DFT results

1. PtNiSi in I-4m2: MACE-MPA-0 (machine-learned potential) volume of the unit cell (Z = 2) 84.70 Å³
2. Ta9Fe21Al10 in P4/nmm: DFT (r2SCAN) conventional cell volume 1006 Å³, number of atoms in the cell 80
3. niobium (Nb) in Fd-3m: DFT-PBEsol unit cell volume (24 atoms) 437.2 Å³
4. AgTiO2 in Pmn2_1: r2SCAN+U unit cell volume 1017 Å³, number of formula units Z 20
5. Cr8AlIn in P-1: MACE-MPA-0 (machine-learned potential) (remark: not the ground state) volume of the unit cell (10 atoms) 129.2 Å³
6. beryllium oxide (BeO) in F-43m: DFT-PBEsol volume of the conventional unit cell (8 atoms) 55.02 Å³
7. Mg3Ag4Sn in Im-3m: DFT-PBE unit cell volume 310.6 Å³, number of atoms in the cell 16
8. Mg2Cu in Fddd: PBE0 unit-cell volume 874.6 Å³, number of atoms in the cell 48, volume per atom 18.22 Å³
9. Fe4NiAl5 in P4/mmm: EAM (force field) conventional cell volume (10 atoms) 134.1 Å³, volume per atom 13.41 Å³
10. PdSeBr in P4_2/mmc: DFT (r2SCAN) volume of the unit cell (12 atoms) 293.6 Å³, volume per atom 24.47 Å³
11. thulium nickel borocarbide (TmNi2B2C) in I4/mmm: vdW-DF2 unit cell volume (Z = 2) 135.8 Å³, volume per atom 11.32 Å³
12. RaIn4Se7 in C2/c: DFT (r2SCAN) volume of the unit cell (48 atoms) 1651 Å³
13. lead tetrachloride (PbCl4) in C2/c: rVV10 cell volume (20 atoms) 582.8 Å³, volume per atom 29.14 Å³
14. MnPtZn2 in Fm-3m: DFT (r2SCAN) unit-cell volume (16 atoms) 225.1 Å³
15. Cd2HgTe3 in F222: DFT-PBE unit-cell volume 874.7 Å³, number of atoms in the cell 24
16. KFe2As2 in I4/mmm: DFT-PBE cell volume (10 atoms) 198.4 Å³
17. ZnCdIn4Se8 in C2: DFT (r2SCAN) cell volume 795.4 Å³, number of atoms in the cell 28, volume per atom 28.41 Å³
18. Ag2TiS3 in Cc: PET-OMAD-S (machine-learned potential) unit-cell volume 513.4 Å³, number of atoms in the cell 24
19. Ti3Mn2Pd in P4/mmm: DFT (r2SCAN) conventional cell volume 82.91 Å³, number of formula units Z 1
20. Sc4SiGeS2 in I-4m2: HSEsol unit cell volume 299.0 Å³, number of atoms in the cell 16, volume per atom 18.69 Å³
21. CSi9 in I-4: DFT-PBEsol unit-cell volume 351.5 Å³, number of atoms in the cell 20, volume per atom 17.58 Å³
22. Fr2HfF6 in P-3m1: r2SCAN+D3(BJ)-ATM unit cell volume 183.1 Å³, number of atoms in the cell 9
23. LaScNi4 in F-43m: DFT (r2SCAN) unit-cell volume 356.6 Å³, number of atoms in the cell 24
24. YAgS2 in C2: vdW-DF-cx volume of the conventional unit cell 172.4 Å³, number of formula units Z 2
25. Mn2FeCoC4 in I-4: DFT-PBEsol volume of the unit cell 151.6 Å³, number of atoms in the cell 16
26. Sr2Te3Se in P1: MACE-MPA-0 (machine-learned potential) unit cell volume (6 atoms) 212.8 Å³
27. Er5NiPb3 in P6_3/mcm: DFT (r2SCAN) volume of the unit cell 466.4 Å³, number of formula units Z 2
28. cesium tetratellurite (Cs2Te4O9) in I-42d: hybrid DFT (HSE06) cell volume V 2434 Å³, number of atoms in the cell 120, volume per atom 20.28 Å³
29. NiPd3Pt2 in P4/mmm: DFT (r2SCAN) volume of the unit cell 86.46 Å³, number of atoms in the cell 6, volume per atom 14.41 Å³
30. ZnBeSiO4 in R3: hybrid DFT (HSE06) unit cell volume (hexagonal axes, 126 atoms) 1319 Å³
31. ordered GaTe0.75S0.25 in Cmmm: DFT-PBE cell volume V 873.3 Å³, number of atoms in the cell 32
32. AgSn8Sb in C222: MACE-MPA-0 (machine-learned potential) unit cell volume (Z = 2) 559.3 Å³